## orthorhombic Ti2Sn3O10 in Cmm2, free holes
r²SCAN + spin-orbit coupling results
highest power factor over relaxation time (300 K): 3.6 ×10¹⁰ W/(m K² s)
highest power factor over relaxation time (600 K): 8.6 ×10¹⁰ W/(m K² s)
highest power factor over relaxation time (900 K): 15 ×10¹⁰ W/(m K² s)

## wurtzite gallium nitride, free holes
HSE06 + spin-orbit coupling results
highest power factor over relaxation time (300 K): 13 ×10¹⁰ W/(m K² s)
highest power factor over relaxation time (600 K): 38 ×10¹⁰ W/(m K² s)
highest power factor over relaxation time (900 K): 65 ×10¹⁰ W/(m K² s)

## LaPdScTe3 in P21/m, holes
HSE06 + spin-orbit coupling results
highest power factor over relaxation time (300 K): 1.7 ×10¹⁰ W/(m K² s)
highest power factor over relaxation time (600 K): 4.6 ×10¹⁰ W/(m K² s)
highest power factor over relaxation time (900 K): 6.0 ×10¹⁰ W/(m K² s)

## BaNb2O6 in Pmma, electrons
r²SCAN + spin-orbit coupling results
highest power factor over relaxation time (300 K): 12 ×10¹⁰ W/(m K² s)
highest power factor over relaxation time (600 K): 24 ×10¹⁰ W/(m K² s)
highest power factor over relaxation time (900 K): 37 ×10¹⁰ W/(m K² s)

## β-PbO in Pbcm, holes
HSE06 + spin-orbit coupling results
highest power factor over relaxation time (300 K): 19 ×10¹⁰ W/(m K² s)
highest power factor over relaxation time (600 K): 40 ×10¹⁰ W/(m K² s)
highest power factor over relaxation time (900 K): 55 ×10¹⁰ W/(m K² s)

## BaB4O7 in Pnma, holes
HSE06 + spin-orbit coupling results
highest power factor over relaxation time (300 K): 14 ×10¹⁰ W/(m K² s)
highest power factor over relaxation time (600 K): 17 ×10¹⁰ W/(m K² s)
highest power factor over relaxation time (900 K): 18 ×10¹⁰ W/(m K² s)

## hexagonal NdPdAs in P63/mmc, free holes
r²SCAN + spin-orbit coupling results
remark: The undoped crystal's own electrons and holes change the coefficient by 10 μV/K or more up to 10²⁰ per cm³ at 300 K, up to 10²¹ at 600 K and up to 10²¹ at 900 K, and the second set's often at heavier doping and lower temperature too. Those values, of which some even have their sign reversed, hang on the overlap, and on giving electrons and holes the same relaxation time. r2SCAN can close a real gap. In the DFT code and without spin-orbit coupling, HSE06 gives these bands no gap
highest power factor over relaxation time (300 K): 0.81 ×10¹⁰ W/(m K² s)
highest power factor over relaxation time (600 K): 1.9 ×10¹⁰ W/(m K² s)
highest power factor over relaxation time (900 K): 2.3 ×10¹⁰ W/(m K² s)

## hexagonal aluminum monotelluride in P63/mmc, free holes
r²SCAN + spin-orbit coupling results
remark: The undoped crystal's own electrons and holes change the coefficient by 10 μV/K or more up to 10¹⁸ per cm³ at 900 K, and the second set's often at heavier doping and lower temperature too. Those values hang on the gap, and on giving electrons and holes the same relaxation time. r2SCAN usually makes a gap too narrow. HSE06 gives these bands a gap of 1.38 eV
highest power factor over relaxation time (600 K): 11 ×10¹⁰ W/(m K² s)

## Cu2InAlTe4 in I-42m, holes
HSE06 + spin-orbit coupling results
highest power factor over relaxation time (300 K): 5.3 ×10¹⁰ W/(m K² s)
highest power factor over relaxation time (600 K): 17 ×10¹⁰ W/(m K² s)
highest power factor over relaxation time (900 K): 35 ×10¹⁰ W/(m K² s)

## SrAgAs in P63/mmc, electrons
HSE06 + spin-orbit coupling results
highest power factor over relaxation time (300 K): 6.9 ×10¹⁰ W/(m K² s)
highest power factor over relaxation time (600 K): 27 ×10¹⁰ W/(m K² s)
highest power factor over relaxation time (900 K): 62 ×10¹⁰ W/(m K² s)

## orthorhombic ZrSe5 in Cmcm, free holes
r²SCAN + spin-orbit coupling results
remark: The undoped crystal's own electrons and holes change the coefficient by 10 μV/K or more up to 10¹⁸ per cm³ at 300 K, up to 10¹⁹ at 600 K and up to 10²⁰ at 900 K, and the second set's often at heavier doping and lower temperature too. Those values, of which some even have their sign reversed, hang on the gap, and on giving electrons and holes the same relaxation time. r2SCAN usually makes a gap too narrow. HSE06 gives these bands a gap of 0.19 eV
highest power factor over relaxation time (with a coefficient of at least 100 microvolt per K, 600 K): 19 ×10¹⁰ W/(m K² s)
highest power factor over relaxation time (with a coefficient of at least 100 microvolt per K, 900 K): 35 ×10¹⁰ W/(m K² s)

## triclinic BaCa2Si3O9 in P-1, n-type conduction
r²SCAN + spin-orbit coupling results
highest power factor over relaxation time (300 K): 2.8 ×10¹⁰ W/(m K² s)
highest power factor over relaxation time (600 K): 7.6 ×10¹⁰ W/(m K² s)
highest power factor over relaxation time (900 K): 13 ×10¹⁰ W/(m K² s)